Computed values

[PBEsol] Ag8InSn3 [Imm2, no. 44]: unit cell volume (24 atoms) = 452.2 Å³
[HSE06] BaSn2 [P6/mmm, no. 191]: unit cell volume = 107.6 Å³, number of atoms in the cell = 3
[r2SCAN] MgCN2 [P63/mmc, no. 194]: unit cell volume (Z = 2) = 86.39 Å³
[r2SCAN+rVV10] SnSe [R3m, no. 160]: unit cell volume (hexagonal axes, Z = 3) = 162.1 Å³
[r2SCAN+U] MnSeO4 [Cmcm, no. 63]: unit cell volume (24 atoms) = 317.5 Å³
[r2SCAN+rVV10] SnBi2S2Te2 [R3m]: unit cell volume (hexagonal axes, Z = 3) = 624.4 Å³
[r2SCAN] UHf4N6 [Cmcm, no. 63]: unit cell volume = 546.9 Å³, number of atoms in the cell = 44
[mBEEF] γ′-NbCo3: unit cell volume = 45.86 Å³, number of atoms in the cell = 4
[PBEsol] Pt2PdNiSi4 [Pm]: unit cell volume (Z = 1) = 112.4 Å³
[PBE] CsAgBr2 [Cmcm]: unit cell volume (16 atoms) = 574.7 Å³, volume per atom = 35.92 Å³
[PBEsol] Zr2Mo3Ni [R-3m, no. 166]: unit cell volume (hexagonal axes) = 301.5 Å³, number of atoms in the cell = 18, volume per atom = 16.75 Å³
[r2SCAN] Ca3S2Se [P-3m1]: unit cell volume = 145.1 Å³, number of formula units Z = 1
[PBE] TmNiBe2 [R-3m, no. 166]: unit cell volume (hexagonal axes, Z = 9) = 477.4 Å³
[r2SCAN] Ca2Ge [Pnma]: unit cell volume (12 atoms) = 332.6 Å³
[SevenNet-l3i5 (machine-learned potential)] In2GeBr2I2 [C2/m, no. 12]: unit cell volume (Z = 2) = 521.5 Å³
[r2SCAN] CaCo3O6 [Cmcm]: unit cell volume (Z = 4) = 440.8 Å³
[vdW-DF-cx] Tl2NaRhF6 [Fm-3m, no. 225]: unit cell volume = 613.1 Å³, number of formula units Z = 4
[PBEsol] fcc Ag: unit cell volume = 66.59 Å³, number of atoms in the cell = 4
[vdW-DF-C09] Li3As [Fm-3m, no. 225]: unit cell volume = 231.5 Å³, number of formula units Z = 4
[r2SCAN] RbK4NaO3 [P4/nmm, no. 129]: unit cell volume = 364.9 Å³, number of atoms in the cell = 18
[r2SCAN] MnSb2O4 [P42/mbc, no. 135]: unit cell volume = 457.0 Å³, number of atoms in the cell = 28, volume per atom = 16.32 Å³
[r2SCAN+rVV10] Cs3Mo5S10F3 [P-1]: unit cell volume = 886.2 Å³, number of formula units Z = 2
[PBE+D3] Ga2AlP3 [P3m1, no. 156]: unit cell volume (Z = 1) = 124.9 Å³
[PBEsol] CdZn3Se3Te [R3m, no. 160]: unit cell volume (hexagonal axes) = 603.7 Å³, number of formula units Z = 3
[PET-OMat-S (machine-learned potential)] PtAg [P-6m2]: unit cell volume = 32.87 Å³, number of atoms in the cell = 2
[MACE-MPA-0 (machine-learned potential)] Al5RhPt2 [P3m1, no. 156]: unit cell volume = 122.5 Å³, number of formula units Z = 1
[r2SCAN+rVV10] WVS3Se [P3m1, no. 156]: unit cell volume (6 atoms) = 110.8 Å³, volume per atom = 18.46 Å³
[PBEsol] Fe2CoNi [Pmmm, no. 47]: unit cell volume (Z = 1) = 43.08 Å³, volume per atom = 10.77 Å³
[r2SCAN] Sr2Zn2Al [Immm, no. 71]: unit cell volume = 264.7 Å³, number of atoms in the cell = 10
[r2SCAN] ordered In0.75Al0.25 [R-3m, no. 166]: unit cell volume (hexagonal axes, 12 atoms) = 287.5 Å³, volume per atom = 23.96 Å³
[PBE] KEuI3 [Cmcm, no. 63]: unit cell volume = 892.6 Å³, number of atoms in the cell = 20
[LDA+U] MgZnHgCl6 [Cm, no. 8]: unit cell volume = 391.4 Å³, number of atoms in the cell = 18, volume per atom = 21.75 Å³